Calculated properties

Within AM05, Co2GaLa (No. 166) is found to have a unit cell volume (hexagonal axes, Z = 3) of 212.3 Å³ and a volume per atom of 17.69 Å³.

Within DFT-r2SCAN, BNNb2 (No. 63) is found to have a unit cell volume (16 atoms) of 176.6 Å³.

Within bond-order (force field), Cd3SeTe2 (No. 186) is found to have a volume of the conventional unit cell (12 atoms) of 381.1 Å³.

PbSi7 (No. 6) was studied in DFT-PBEsol, where its cell volume equals 175.3 Å³ and its number of formula units Z equals 1.

Within DFT-HSE06, CsKPdCl4 (Pmmm) is found to have a unit cell volume of 241.8 Å³ and a number of formula units Z of 1.

Ga3Sn (No. 139) was studied in DFT-r2SCAN, where its unit cell volume (8 atoms) equals 165.3 Å³.

Within MACE-MPA-0+D3(BJ) (machine-learned potential), I6Li2Te (No. 162) is found to have a volume of the unit cell of 312.1 Å³ and a number of formula units Z of 1.

Within optB88-vdW, Ge3C (P3m1) is found to have a volume of the conventional unit cell (Z = 1) of 72.41 Å³.

Within DFT-r2SCAN, La8OSe3 (No. 8) is found to have a volume of the conventional unit cell of 788.8 Å³ and a number of atoms in the cell of 24.

Within DFT-HSE06, Ir7Os (No. 225) is found to have a conventional cell volume of 446.8 Å³, a number of atoms in the cell of 32 and a volume per atom of 13.96 Å³.

CdPb2S4Sn (No. 123) was studied in DFT-PBEsol, where its conventional cell volume equals 191.1 Å³, its number of atoms in the cell equals 8 and its volume per atom equals 23.89 Å³.

AgBr4GaHg (No. 82) was studied in r²SCAN+rVV10, where its conventional cell volume (14 atoms) equals 407.1 Å³.

Within DFT-PBEsol, Al2Ga2Se5Te (No. 1) is found to have a conventional cell volume of 259.1 Å³ and a number of atoms in the cell of 10.

Sn5Ge3 (Cm) was studied in DFT-r2SCAN, where its unit cell volume equals 486.2 Å³ and its number of atoms in the cell equals 16.

CGaHf2 (No. 194) was studied in DFT-r2SCAN, where its cell volume V (8 atoms) equals 129.7 Å³.

B4HfTa (No. 191) was studied in mBEEF, where its cell volume (Z = 1) equals 55.74 Å³.

Within vdW-DF3-opt1, MgAg2GeS4 (I-42m) is found to have a unit-cell volume of 352.8 Å³ and a number of atoms in the cell of 16.

Within PBE+U, Mn2NiTeO6 (P21/c) is found to have a unit cell volume of 223.2 Å³ and a number of atoms in the cell of 20.

Within DFT-PBE, CSi3 (P-4m2) is found to have a unit cell volume (Z = 1) of 59.49 Å³.

Within DFT-r2SCAN, CdInN3Ni9Sn (No. 38) is found to have a conventional cell volume of 338.7 Å³ and a number of formula units Z of 2.

Within DFT-r2SCAN, BeCl4Tl (No. 147) is found to have a volume of the conventional unit cell (Z = 2) of 292.0 Å³ and a volume per atom of 24.33 Å³.

Within DFT-r2SCAN, Li2AlON (R3m) is found to have a unit-cell volume (hexagonal axes, 15 atoms) of 138.6 Å³.

S3Sb2 (No. 166) was studied in PBE+D3(BJ), where its unit cell volume (hexagonal axes, Z = 3) equals 354.7 Å³ and its volume per atom equals 23.64 Å³.

CdZnSe2 (R3m) was studied in MACE-MPA-0 (machine-learned potential), where its cell volume V (hexagonal axes) equals 322.2 Å³ and its number of formula units Z equals 3.

Within DFT-r2SCAN, NbO6Ta2Y (No. 8) is found to have a unit-cell volume of 257.0 Å³ and a number of atoms in the cell of 20.

CHfMoN (No. 156) was studied in PET-OMat-S (machine-learned potential), where its unit-cell volume equals 91.41 Å³ and its number of atoms in the cell equals 8.

MoSeTe (No. 12) was studied in rev-vdW-DF2, where its volume of the unit cell equals 554.8 Å³ and its number of atoms in the cell equals 24.

Au4HfMg3 (No. 123) was studied in PET-OMAD-S (machine-learned potential), where its unit cell volume equals 141.0 Å³, its number of atoms in the cell equals 8 and its volume per atom equals 17.62 Å³.

Within TPSSh, AgAuO4Sr2 (No. 12) is found to have a unit cell volume of 251.5 Å³ and a number of formula units Z of 2.

Within DFT-PBEsol, Sn2Ta (No. 70) is found to have a unit cell volume (Z = 16) of 1049 Å³.

Within MS0, HfN2STi (No. 107) is found to have a cell volume V (Z = 2) of 182.7 Å³ and a volume per atom of 18.27 Å³.

MoIrCo6 (P4/mmm) was studied in SevenNet-0 (machine-learned potential), where its unit cell volume (Z = 1) equals 92.53 Å³.